When Ti2MoWCo6Pt6 (space group I-42m) is calculated with PBEsol, the volume of the unit cell is 426.0 Å³, the number of atoms in the cell is 32 and the volume per atom is 13.31 Å³. We ran PBEsol on cubic Al7Sc (space group Fm-3m) and found that its volume of the conventional unit cell is 535.7 Å³ and its number of formula units Z is 4. When GaAl4P3As2 (space group Imm2) is calculated with PET-OMAD-S (machine-learned potential), the cell volume V is 426.7 Å³ and the number of formula units Z is 2. When rhombohedral bismuth antimonide (BiSb) (space group R3m) is calculated with HSE06, the cell volume (hexagonal axes) is 201.5 Å³ and the number of atoms in the cell is 6. When tetragonal lead hafnium oxide (PbHfO3) (space group P4mm) is calculated with PBEsol, the unit cell volume (5 atoms) is 70.02 Å³. When LiBaLaTeO6 (space group F-43m) is calculated with PBEsol, the unit cell volume is 503.0 Å³ and the number of formula units Z is 4. We ran HSE12s on monoclinic In2AgCdSr2 (space group Cm) and found that its unit cell volume (12 atoms) is 349.3 Å³. When rhombohedral AuSiAs (space group R3m) is calculated with PBEsol, the conventional cell volume (hexagonal axes, Z = 3) is 200.3 Å³. When cubic PtMgLiAs (space group F-43m) is calculated with rev-vdW-DF2, the conventional cell volume is 248.0 Å³ and the number of atoms in the cell is 16. When matlockite-type BaFI is calculated with PBEsol, the cell volume is 166.4 Å³, the number of formula units Z is 2 and the volume per atom is 27.74 Å³. When orthorhombic ordered Si0.5Ge0.25Sn0.25 (space group Pmm2) is calculated with GFN1-xTB (tight binding), the volume of the unit cell (4 atoms) is 98.65 Å³. When monoclinic ordered Sn0.5625Si0.4375 (space group Cm) is calculated with r2SCAN, the unit cell volume is 896.7 Å³ and the number of atoms in the cell is 32. When trigonal Ru2SrO6 (space group P-31m) is calculated with GAM, the volume of the unit cell (9 atoms) is 127.4 Å³. When orthorhombic SnMg4Te5 (space group Imm2) is calculated with PET-OMat-S (machine-learned potential), the unit-cell volume (20 atoms) is 733.8 Å³ and the volume per atom is 36.69 Å³. When Cs2Cd2SbBi (space group P4mm) is calculated with TM, the volume of the unit cell is 218.3 Å³ and the number of atoms in the cell is 6. We ran MACE-MPA-0 (machine-learned potential) on monoclinic SnAg2Au3 (space group C2/m) and found that its unit-cell volume (12 atoms) is 230.1 Å³.